Calculated properties

| crystal | symmetry | system | theory | remark | result |
|---|---|---|---|---|---|
| AlTbSr2Se5 | Cmc21 | Mg_Tb defect | r2SCAN+rVV10 with HSE06 band edges | - | no-phonon line energy for electron trapping by the defect in charge state 0 1.99 eV; relaxation energy for electron capture in charge state 0 0.56 eV; average phonon energy for electron capture in charge state 0 19 meV; HR factor S, lower limit (e⁻ capture, charge state 0) 29.5; classical CC-diagram barrier to nonradiative electron trapping by a defect of charge 0 0.93 eV; free-to-bound emission peak (radiative electron capture, initial q = 0) 1.44 eV |
| NiAl0.733Ga0.267 | Pm-3m | randomly substituted solid solution | r²SCAN | - | volume per atom 11.8 Å³/atom |
| BiAg2AsS4 | Imma | - | r²SCAN | - | modulus of rigidity 21.5 GPa; Young's modulus E 58.9 GPa; lateral contraction ratio ν 0.37; density ρ 6.29 g/cm³; B 73.5 GPa; elastic anisotropy index Aᵁ 0.14 |
| Sr2LaBiO6 | P21/c | - | r²SCAN | without LO-TO splitting | top zone-centre optical mode 623 cm-1 |
| ZrSb4O12 | I4/mmm | - | r²SCAN | - | bulk modulus K 163 GPa |
| W2MoNb2Al | C2/m | - | PBEsol | - | average distance from Mo to its 8 nearest neighbors 2.766 Å; average distance from W to its 8 nearest neighbors 2.746 Å |
| Ba4Se3Br | I4/mmm | - | r2SCAN+rVV10 | - | unscreened Drude plasma frequency ħω_p 2.89 eV; minimum Drude plasma frequency over polarization directions 2.69 eV; lowest plasmon frequency 1.40 eV; transparency bandwidth above the plasmon resonance 1.89 eV; fraction of incident sunlight absorbed by an opaque specimen 70 %; daylight transmission at 10 nm thickness 97 % |
| Y2Mn2O7 | Fd-3m | - | r2SCAN with the gap of HSE06, with independent particles | - | k (film, λ = 365 nm) 0.79; film refractive index at 365 nm 3.39 |
| Pt4RhNi5 | P4/mmm | - | r²SCAN | - | formation energy per atom -0.10 eV atom⁻¹ |
| C18H24N10O12Zn | P-1 | - | r2SCAN+rVV10 | - | electron effective mass along a direction 13° from [110] 4.3 m_e; electron effective mass along a direction 22° from [1−10] 13 m_e; effective mass of electrons at an angle of 20° to the normal of the ab plane 40 m_e |
| MnZn2Tl3F9 | P-3m1 | - | r2SCAN+U | - | me* (DOS) 1.1 m_e; 300 K effective density of conduction-band states NC 3e+19 cm^-3; energy offset of the next same-spin conduction band 0.57 eV; hole effective mass mh* 2.6 m_e; hole density-of-states effective mass 4.2 m_e; effective density of states in the valence band at 300 K 2.1e+20 cm^-3 |
| BeNa2GeO4 | P21/c | at 600 K | r²SCAN | - | 3rd-order/2nd-order force ratio in percent for thermal displacements with classical statistics 23; 4ph percentage of the scattering rate of heat-carrying modes 22; percentage of lattice thermal conductivity from wave-like tunnelling 36 |
| KSbF4 | C2 | - | SevenNet-0 (machine-learned potential) | without LO-TO splitting | top zone-centre optical mode 459 cm-1 |
| La3Mo2O10 | P1 | - | GW (G0W0@r2SCAN) | - | energy separation between the spin-up and spin-down conduction band minima 0.09 eV; quasiparticle weight at the valence band maximum 0.72; quasiparticle renormalization factor Z at the CBM 0.75 |
| AuCu5Mg8Ge2 | C2/m | at 2 GPa | PBEsol | - | near-Fermi-level density of states (DOS, window half-width ≈ 0.4 eV) 0.280 states/eV per atom |
| Ga4SrO7 | Pmn21 | - | r²SCAN | - | nearest-neighbour Ga–O distance 1.81 Å; nearest-neighbour Sr–O distance 2.37 Å |
| ZnNaSbS3 | P21/m | - | HSE06 | - | calculated bandgap 2.42 eV |
| Pd5Pt4Ag | P4/mmm | - | r²SCAN | - | mean imaginary dielectric constant ε₂ due to interband transitions at wavelengths of 800 to 2500 nm 54 |
| PbTm2S4 | Pnma | - | HSE06 | 4f moments left out | magnetic moment 0.00 μB/atom |
| CaB2HfO6 | R-3c | - | HISS+SOC | - | lowest optical-branch frequency at the BZ center (negative for an imaginary mode) 52.25 cm-1 |
| ZnAu11Ba | C2/m | - | r²SCAN | - | absolute value of the nuclear quadrupole coupling constant of zinc 20.7 MHz; highest NQR transition frequency for Zn 6.05 MHz |
| Sn3AuPd4Sr2 | P-4m2 | - | r²SCAN | - | Young's modulus E 35.9 GPa; lateral contraction ratio ν 0.43; density ρ 8.40 g/cm³; B 80.8 GPa; elastic anisotropy index Aᵁ 1.1 |
| Mg2V2O7 | P-1 | holes | r2SCAN with spin–orbit coupling | The holes are so heavy that they may hop rather than move in bands, which the calculation assumes | thermoelectric power at 300 K and a carrier density of 1e+18 cm⁻³ 740 μV K⁻¹; thermoelectric power at 300 K and a carrier density of 1e+19 cm⁻³ 542 μV K⁻¹; thermoelectric power at 300 K and a carrier density of 1e+20 cm⁻³ 346 μV K⁻¹; thermoelectric power at 300 K and a carrier density of 1e+21 cm⁻³ 159 μV K⁻¹ |
| InGeSb | Cm | - | PET-OMat-S (machine-learned potential) | - | G_VRH 15.46 GPa; polycrystalline Young's modulus (Hill) 41.24 GPa; ν_VRH 0.334; polycrystalline longitudinal elastic wave velocity vl 3.058 km s⁻¹; transverse wave speed cT in a polycrystalline solid 1.526 km s⁻¹; Debye temperature from elastic wave velocities 172.5 K |